First-principles data

We ran LDA on ordered GaP0.5As0.5 (P3m1) and found that its unit cell volume is 84.62 Å³ and its number of atoms in the cell is 4.